Computed values

Q: What does r²SCAN give for MgNi4Sn (F-43m)?
A: The mean Bader charge (Mg) is 1.63 e, the mean Bader charge (Ni) is -0.45 e and the mean Bader charge (Sn) is 0.19 e.

Task: estimate the r²SCAN result for Ru2 Ta1 Zr1 (P4/mmm, no. 123).
Answer: density 11.91 g/cm³, energy above competing phases 45 meV/atom, cohesive energy 7.09 eV/atom and states at Fermi level 0.64 per eV per atom

Task: estimate the r²SCAN result for Cr23C6-type Hf$_{3}$Ni$_{20}$B$_{6}$.
Answer: interband ε2 (0.5 eV) 40, interband ε2 (0.75 eV) 58, interband ε2 (1 eV) 34, interband ε2 (1.25 eV) 28, interband ε2 (1.5 eV) 30 and interband ε2 (2 eV) 21

Q: What does r2SCAN+rVV10 give for Ag2 As4 Sr3 (C2/m, no. 12)?
A: The field gradient Vzz (Ag) is 15.5 ×10²¹ V/m² and the field gradient's asymmetry (Ag) is 0.51.